DFT results

crystal; symmetry; case; method; min. Eg^dir (G0W0, r2SCAN start) [eV]; smallest vertical gap minus band gap by single-shot GW on r2SCAN orbitals [eV]
monoclinic NaTi2Ge2NOF18; No. 4; start: r²SCAN; G0W0@r2SCAN; 8.11; 0.01